Simulation summary

Ni$_{6}$ZnCdO$_{14}$ (space group R3, #146) by GGA-PBEsol -> unit cell volume (hexagonal axes) 703.4 Å³, number of formula units Z 3
Mo2Ru (space group P-3m1) by PET-MAD-S 1.6 (machine-learned potential) -> unit cell volume (Z = 2) 89.88 Å³
ScHfCoCu (space group F-43m, #216) by PET-OMat-S (machine-learned potential) -> unit cell volume (16 atoms) 258.8 Å³
Ag$_{2}$AlGaS$_{4}$ (space group C2, #5) by HSE -> unit cell volume 344.5 Å³, number of atoms in the cell 16
MgNiAl$_{5}$ (space group P2/m, #10) by r²SCAN -> unit cell volume (28 atoms) 455.3 Å³
InSb$_{2}$Se$_{3}$ (space group P-3m1, #164) by r2SCAN+rVV10 -> unit cell volume 330.1 Å³, number of atoms in the cell 12, volume per atom 27.51 Å³
V2GaC (space group P63/mmc) by AM05 -> unit cell volume 92.71 Å³, number of atoms in the cell 8, volume per atom 11.59 Å³
Y$_{5}$O (space group R-3m, #166) by r²SCAN -> unit cell volume (hexagonal axes, 18 atoms) 481.1 Å³
TaAl2 (space group P6/mmm) by HSE -> unit cell volume 48.22 Å³, number of formula units Z 1, volume per atom 16.07 Å³
Cd$_{2}$PI (space group P3m1, #156) by GGA-PBEsol -> unit cell volume 123.9 Å³, number of formula units Z 1, volume per atom 30.97 Å³
La$_{2}$FeAlO$_{6}$ (space group I4/m, #87) by r2SCAN+rVV10 (remark: not the ground state) -> unit cell volume 228.5 Å³, number of atoms in the cell 20
Fe$_{2}$PtPd (space group P4/mmm, #123) by HSE -> unit cell volume 56.57 Å³, number of formula units Z 1, volume per atom 14.14 Å³
MnBC (space group P-6m2, #187) by GGA-PBE -> unit cell volume (3 atoms) 24.69 Å³
Tb$_{2}$Co(SO$_{4}$)$_{2}$(TeO$_{3}$)$_{2}$ (space group P-1, #2) by r2SCAN+U -> unit cell volume 287.5 Å³, number of atoms in the cell 21
Cs4Ge(P2Se6)2 (space group Pca21) by rev-vdW-DF2 -> unit cell volume 2652 Å³, number of formula units Z 4
AgGaTe$_{2}$ (space group R3m, #160) by GGA-PBE -> unit cell volume (hexagonal axes, Z = 3) 387.4 Å³
SrCaNi8Sn4 (space group I422) by PET-OMat-S (machine-learned potential) -> unit cell volume 475.4 Å³, number of formula units Z 2
CsPbI2Br (space group P4/mmm) by GGA-PBEsol -> unit cell volume 229.0 Å³, number of atoms in the cell 5, volume per atom 45.80 Å³
HgAlO$_{2}$ (space group R-3m, #166) by GGA-PBEsol -> unit cell volume (hexagonal axes) 138.9 Å³, number of atoms in the cell 12, volume per atom 11.57 Å³
MgPb$_{2}$Zn$_{2}$Se$_{5}$ (space group I-4m2, #119) by PET-MAD-S 1.6 (machine-learned potential) -> unit cell volume 584.7 Å³, number of atoms in the cell 20
Cd$_{3}$P$_{2}$ (space group R-3, #148) by r²SCAN -> unit cell volume (hexagonal axes) 1433 Å³, number of formula units Z 12
ZnGa$_{2}$S$_{4}$ (space group Fd-3m, #227) by HSE -> unit cell volume 1045 Å³, number of formula units Z 8
Cs$_{2}$InBiBr$_{6}$ (space group Fm-3m, #225) by BEEF-vdW -> unit cell volume (40 atoms) 1773 Å³, volume per atom 44.32 Å³
CsTl2NbSe4 (space group I-42m) by PET-OMat-S (machine-learned potential) -> unit cell volume 580.1 Å³, number of atoms in the cell 16, volume per atom 36.26 Å³